DFT results

crystal & space group & method & spontaneous polarization [μC/cm2] & upper-bound estimate of the polarization reversal barrier E_b [meV atom⁻¹] & polar double-well depth (upper bound) [meV atom⁻¹] & ideal polarisation reversal field (upper limit) [MV/cm] & energy of the nonpolar reference structure relative to the polar phase [meV atom⁻¹] \\
\hline
monoclinic BS4SbSn & P21 & r2SCAN+rVV10 & 19.1 & 12.4 & 12.4 & 7.0 & 12.4 \\